{"formula": "Zr6PtSb2", "sg": "P-62m", "xc": "r²SCAN", "conventional cell volume (Z = 1) [Å³]": 198.2}
{"formula": "IrCoNiAl", "sg": "F-43m", "xc": "GGA-PBE", "conventional cell volume [Å³]": 200.5, "number of formula units Z": 4, "volume per atom [Å³]": 12.53}